Simulation summary

r2SCAN meta-GGA gives ZrNbCo (Imma) a unit cell volume of 204.1 Å³, a number of formula units Z of 4 and a volume per atom of 17.01 Å³. DFT (PBE) predicts that BaCdOSe (Pm) has a unit cell volume (Z = 4) of 399.0 Å³ and a volume per atom of 24.94 Å³. r2SCAN meta-GGA predicts that IrNi3SiGe (P-6m2) has a unit cell volume of 73.09 Å³ and a number of atoms in the cell of 6. DFT (PBEsol) gives NiAg5In4 (C2/m) a conventional cell volume of 399.2 Å³ and a number of formula units Z of 2. rev-vdW-DF2 predicts that Rb4Pd2AsP3 (Pm) has a unit cell volume of 291.5 Å³, a number of formula units Z of 1 and a volume per atom of 29.15 Å³. PET-OMat-S+D3(BJ) (machine-learned potential) predicts that In6Ga6S6TeSe5 (P31m) has a volume of the conventional unit cell (24 atoms) of 618.7 Å³. r2SCAN meta-GGA gives Li6Cu4Zn4BeSi5S20 (I-4) a unit cell volume of 1463 Å³ and a number of atoms in the cell of 80. DFT (PBEsol) gives Al3W3Mo2 (Cmm2) a unit cell volume of 245.6 Å³ and a number of atoms in the cell of 16.